Simulation summary

| Crystal | Case | Method | Ionization energy [eV] |
|---|---|---|---|
| ordered AlP0.5As0.5 | (110) surface slab, about 8 Å thick, with N for the outermost As | r2SCAN | 5.23 |